{"compound": "CeIr3B", "space_group": "Pm-3m, No. 221", "system": "-1.6% (001) biaxial strain", "method": "MACE-MPA-0 (machine-learned potential)", "E(ε) − E(0) [meV/atom]": 9.212, "average in-plane normal stress (+ tensile, − compressive) [GPa]": -6.157}
{"compound": "BaCaMgSb2", "space_group": "Cmc21", "method": "r2SCAN and r2SCAN+rVV10", "refractive index for polarisation parallel to the a-axis": 3.040, "refractive index nb (E ∥ b)": 3.032, "refractive index nc (E ∥ c)": 2.995}
{"compound": "Al2Te5", "space_group": "C2/m, No. 12", "system": "two-dimensional (2D) nanosheet, thickness 1 layer", "method": "HSE06+D3", "energy of cleavage [J m⁻²]": 0.2}
{"compound": "MnCo2Ni5", "space_group": "Fmm2, No. 42", "method": "r2SCAN", "remark": "metallic, and in good metals electrons carry most of the heat", "K/μ": 2.40, "longitudinal wave speed cL [km/s]": 5.93, "transverse wave speed cT [km/s]": 3.07, "average sound speed v_avg [km/s]": 3.43, "Debye temperature θD [K]": 460, "minimum lattice thermal conductivity [W/(m·K)]": 1.4}
{"compound": "AgCuInGaTe4", "space_group": "I-4", "system": "F on Te's site, in the growth that favours it most", "method": "r2SCAN+rVV10 with HSE06 band edges", "defect formation energy at mid-gap [eV]": 1.85}
{"compound": "Y2HfAs3", "space_group": "P-3m1, No. 164", "method": "r2SCAN", "mean interband ε″ (800–2500 nm)": 13}
{"compound": "(NH4)2In2B2P4O16(OH)2", "space_group": "P-1, No. 2", "method": "r2SCAN", "N-site Vzz [×10²¹ V/m²]": -0.39, "asymmetry parameter η of the N EFG tensor": 0.88, "N quadrupolar coupling constant CQ (absolute value) [MHz]": 0.195, "highest nuclear quadrupole resonance frequency of nitrogen [MHz]": 0.189, "In-site Vzz [×10²¹ V/m²]": 2.13, "asymmetry parameter η of the In EFG tensor": 0.58}
{"compound": "Li2AgNbS4", "space_group": "Pmn21, No. 31", "method": "r2SCAN", "electron effective mass me* along the a direction [m₀]": 1.6, "electron mass parallel to the c-axis [m₀]": 2.9, "effective mass of electrons along the crystallographic b axis [m₀]": 8.0}
{"compound": "Rh5Al(101)", "space_group": "P4/mmm, No. 123", "system": "thickness t = 10.6 Å", "method": "PBEsol", "E_vac − EF [eV]": 4.7}
{"compound": "SiTe", "space_group": "Cmc21, No. 36", "method": "r2SCAN+rVV10", "calculated smallest direct gap including spin–orbit coupling (SOC) [eV]": 0.73}
{"compound": "amorphous Y2O3", "system": "Si on Y's site, mean over sites", "method": "r2SCAN", "remark": "the same calculation in HSE06 failed its lab check; a learned potential made the glass", "(+/0) level relative to the valence band maximum [eV]": 3.68, "(0/-) level relative to the valence band maximum [eV]": 3.23, "(+/-) level relative to the valence band maximum [eV]": 3.45}
{"compound": "largely disordered Be3Al/a-HfSiO4 interface, with 2 interfacial O atoms per nm²", "method": "r2SCAN", "remark": "a learned potential made the glass", "Φm of the separated electrode [eV]": 4.392, "unrelaxed work of adhesion [J m⁻²]": 2.548}
{"compound": "Sc3Pd2CuAl3", "space_group": "P-62m, No. 189", "method": "r2SCAN", "worst-axis resistivity scaling figure of merit ρ0 × λ [×10⁻¹⁶ Ω m²]": 21.1}
{"compound": "Y2Ru", "space_group": "Fm-3m, No. 225", "system": "non-spin-polarized", "method": "r2SCAN", "cell volume per atom [Å^3/atom]": 26}
{"compound": "V5Ru", "space_group": "Cmmm", "system": "+1.5% biaxial strain in the (100) plane, other dimensions held", "method": "PBEsol", "lowest optical-branch frequency at the BZ center (negative for an imaginary mode) [cm-1]": 204.2}
{"compound": "Ba2TiOF6", "space_group": "Cc, No. 9", "method": "r2SCAN", "maximum polar-mode LO frequency ωLO [cm-1]": 912}